Calculations on orthorhombic La2 Sn3 Zn3 (Pmmm) with r²SCAN yield a σ_abs/V for a small spherical nanoparticle in water at λ = 400–700 nm of 17 μm²/μm³ and a σ_abs/V for a small spherical nanoparticle in water at λ = 700–1350 nm of 3.9 μm²/μm³.

Calculations on monoclinic Ag1 Al3 Ba2 (Cm) with r²SCAN yield a σ_abs/V for a small spherical nanoparticle in water at λ = 400–700 nm of 18 μm²/μm³ and a σ_abs/V for a small spherical nanoparticle in water at λ = 700–1350 nm of 7.2 μm²/μm³.

With r²SCAN, we obtain for hexagonal Co1 Ga3 Sc3 Si2 (P-62m) a σ_abs/V for a small spherical nanoparticle in water at λ = 400–700 nm of 9.4 μm²/μm³ and a σ_abs/V for a small spherical nanoparticle in water at λ = 700–1350 nm of 3.6 μm²/μm³.

Calculations on Ni6Sb (R-3m) with r²SCAN yield a σ_abs/V for a small spherical nanoparticle in water at λ = 400–700 nm of 21 μm²/μm³ and a σ_abs/V for a small spherical nanoparticle in water at λ = 700–1350 nm of 5.6 μm²/μm³.

With r²SCAN, we obtain for tetragonal Fe3 Pt1 (I4/mmm) a σ_abs/V for a small spherical nanoparticle in water at λ = 400–700 nm of 15 μm²/μm³ and a σ_abs/V for a small spherical nanoparticle in water at λ = 700–1350 nm of 5.1 μm²/μm³.

With r²SCAN, we obtain for orthorhombic Ca1 Ni1 Si2 (Cmcm) a σ_abs/V for a small spherical nanoparticle in water at λ = 400–700 nm of 20 μm²/μm³ and a σ_abs/V for a small spherical nanoparticle in water at λ = 700–1350 nm of 9.2 μm²/μm³.

With r²SCAN, we obtain for rhombohedral B2 Ca3 Ni6 Pt1 (R-3m) a σ_abs/V for a small spherical nanoparticle in water at λ = 400–700 nm of 22 μm²/μm³ and a σ_abs/V for a small spherical nanoparticle in water at λ = 700–1350 nm of 4.9 μm²/μm³.

Calculations on tetragonal In1 Th8 (I4/mmm) with r²SCAN yield a σ_abs/V for a small spherical nanoparticle in water at λ = 400–700 nm of 8.1 μm²/μm³ and a σ_abs/V for a small spherical nanoparticle in water at λ = 700–1350 nm of 2.1 μm²/μm³.